Q: What does PET-OMAD-S (machine-learned potential) give for SrMoO4 (P21/m)?
A: The volume of the conventional unit cell (Z = 2) is 182.0 Å³.

Task: estimate the r2SCAN+U result for Ti$_{21}$W$_2$O$_{48}$ (Pmm2).
Answer: cell volume 755.4 Å³ and number of atoms in the cell 71

Task: estimate the DFT-LDA result for Na2MgCd (P63/mmc).
Answer: conventional cell volume (8 atoms) 206.1 Å³ and volume per atom 25.76 Å³

Q: What does PET-OMat-S (machine-learned potential) give for Ga$_6$PAs$_5$ (Cm)?
A: The volume of the conventional unit cell (Z = 2) is 559.1 Å³.